Crystal & Symmetry & Method & Volume of the unit cell [Å³] & Number of atoms in the cell \\
\hline
Br$_3$F & Cmc2$_1$ & r2SCAN+D3(BJ) & 438.4 & 16 \\